First-principles data

compound; space group; method; result
WTaB; P4/mbm; BLYP; unit cell volume (12 atoms) 162.3 Å³
InAsS2; C2/m; DFT (r2SCAN); "unit cell volume 408.3 Å³; number of formula units Z 4"